First-principles data

| crystal | space group | system | method | softest optical mode frequency at q = 0 (negative if unstable) [cm⁻¹] |
|---|---|---|---|---|
| ordered InAs$_{0.8}$Sb$_{0.2}$ | R3m | -0.75% [11-20] uniaxial strain | DFT-PBEsol | 26.53 |